| Formula | Symmetry | Functional | Remark | Result |
|---|---|---|---|---|
| Sr2TiVO6 | P4/mmm | DFT-r2SCAN | - | unit-cell volume 116.8 Å³; number of formula units Z 1 |
| Gd6PtAg12Al4 | Im-3m | PBE+U | - | unit-cell volume 981.6 Å³; number of atoms in the cell 46 |
| tetragonal NaLaVO₄ | No. 129 | DFT-HSE06 | not the ground state | unit-cell volume (Z = 2) 178.5 Å³ |
| tetragonal Ta₄Mo | No. 87 | PET-OMAD-S (machine-learned potential) | - | unit-cell volume 171.5 Å³; number of formula units Z 2 |
| cubic MnCuZn₂ | No. 225 | DFT-r2SCAN | - | unit-cell volume (Z = 4) 211.8 Å³ |
| orthorhombic Cu₂MnSiS₄ | No. 31 | DFT-r2SCAN | - | unit-cell volume (Z = 2) 294.4 Å³ |
| beta-Pb₃P₂O₈ | - | MACE-MPA-0 (machine-learned potential) | - | unit-cell volume (hexagonal axes, 39 atoms) 556.8 Å³ |
| tetragonal Ta₆VRu | No. 139 | PET-MAD-S 1.6 (machine-learned potential) | - | unit-cell volume (Z = 2) 270.1 Å³ |